Computed values

When trigonal Ta₄C₃Sb₂ (space group P-3m1) is calculated with r2SCAN+rVV10, the magnetic moment per formula unit is 0.00 μB. When orthorhombic Zn₉Ni₄Hf₁₁ (space group Cmmm) is calculated with r2SCAN meta-GGA, the total magnetic moment is 0.00 μB/formula unit. We ran r2SCAN meta-GGA on rhombohedral TaLi₇O₆ (space group R3) and found that its total spin moment is 0.00 μB/formula unit. When hexagonal Ba₃As₂P (space group P-62m) is calculated with r2SCAN+rVV10, the magnetic moment is 0.00 μB/formula unit. When orthorhombic Ni₅Co (space group Cmmm) is calculated with r2SCAN meta-GGA, the magnetic moment per formula unit is 5.45 μB. When Sc4Ni3Ge4 (space group C2/m) is calculated with r2SCAN meta-GGA, the net moment is 0.00 μB/formula unit. When Si2(CN2)N2 (space group Aea2) is calculated with PBE0, the magnetic moment is 0.00 μB/formula unit. When merenskyite (palladium ditelluride) is calculated with rev-vdW-DF2, the net magnetic moment is 0.00 μB/formula unit. When AcCrMoO6 (space group P312) is calculated with r2SCAN+U, the magnetic moment is 3.00 μB per formula unit. When CuFeS2 (space group I-42d) is calculated with PBE+D3 (remark: D3 may have made this false; in its own antiferromagnetic order), the net moment is 0.00 μB per formula unit. We ran r2SCAN meta-GGA on VNi4Cu3 (space group I4/mmm) and found that its magnetic moment is 0.00 μB per formula unit. When tetragonal AlCoNi₂ (space group I4/mmm) is calculated with r2SCAN meta-GGA, the total spin moment is 2.14 μB per formula unit. When trigonal AlScCO (space group P-3m1) is calculated with r2SCAN+rVV10, the net moment is 0.00 μB/formula unit. When hexagonal Sn₂CdNa₆ (space group P-62m) is calculated with r2SCAN meta-GGA, the net magnetic moment is 0.00 μB/formula unit. When CoPt (space group R-3m) is calculated with DFT (PBEsol), the net moment is 2.14 μB/formula unit. When Li3SbBr6 (space group C2/m) is calculated with r2SCAN+rVV10, the magnetic moment per formula unit is 0.00 μB. We ran r2SCAN meta-GGA on Sr2CoSe4 (space group Pc) and found that its net moment per formula unit is 0.00 μB. When hexagonal Mn₆Nb₇B₆C₂ (space group P6/m) is calculated with DFT (PBE), the magnetic moment is 0.00 μB/formula unit. We ran rev-vdW-DF2 on vacancy-ordered double perovskite cesium zirconium bromide and found that its magnetic moment per formula unit is 0.00 μB. When monoclinic Al₄GdNd₃O₁₂ (space group Pm) is calculated with r2SCAN meta-GGA (remark: 4f moments left out; the magnetic order is undecided), the magnetic moment is 7.0 μB/formula unit. We ran r2SCAN meta-GGA on bixbyite gallium oxide and found that its magnetic moment is 0.00 μB/formula unit. We ran r2SCAN meta-GGA on Hf2Ga3 (space group I4/mmm) and found that its magnetic moment is 0.00 μB per formula unit. We ran r2SCAN meta-GGA on K2Pb2S3 (space group P2/c) and found that its magnetic moment is 0.00 μB per formula unit. We ran r2SCAN meta-GGA on triclinic Pa₄CrO₁₀ (space group P-1) and found that its magnetic moment per formula unit is 2.00 μB. When trigonal Al₄Ga₂Pt₃ (space group P-3m1) is calculated with r2SCAN meta-GGA, the net magnetic moment is 0.00 μB/formula unit. We ran r2SCAN meta-GGA on MnNiAs (space group F-43m) and found that its total magnetic moment per formula unit is 4.01 μB. When triclinic Ce₆Si₄S₁₇ (space group P-1) is calculated with r2SCAN meta-GGA, the net magnetic moment per formula unit is 2.00 μB. When hexagonal Pd₅Fe (space group P-62m) is calculated with N12, the total spin moment is 4.69 μB/formula unit. When orthorhombic Pd₄Eu₃As₄ (space group Pmmm) is calculated with r2SCAN meta-GGA (remark: the magnetic order is undecided), the magnetic moment is 0.00 μB/formula unit. We ran r2SCAN meta-GGA on Mg2RhN2 (space group I4/mmm) and found that its total spin moment is 0.00 μB/formula unit. When Lu2Zn2O5 (space group P2/m) is calculated with r2SCAN meta-GGA, the total spin moment per formula unit is 0.00 μB. We ran r2SCAN+rVV10 on monoclinic AgRh₅Ba₁₂ (space group C2/m) and found that its magnetic moment is 0.00 μB per formula unit.